Calculated properties

Pr2Ta2O7Cl2 (C2/m) was studied in r2SCAN, where its unit-cell volume equals 387.7 Å³, its number of formula units Z equals 2 and its volume per atom equals 14.91 Å³. Within PBE, monoclinic In3Ga2AlAs6 (#8) is found to have a unit cell volume of 636.1 Å³ and a number of atoms in the cell of 24. Within r2SCAN, orthorhombic PdPt5Ge3 (#38) is found to have a unit cell volume of 278.0 Å³ and a number of atoms in the cell of 18. HfZr3Se8 (P1) was studied in r2SCAN, where its unit cell volume equals 284.1 Å³, its number of formula units Z equals 1 and its volume per atom equals 23.67 Å³.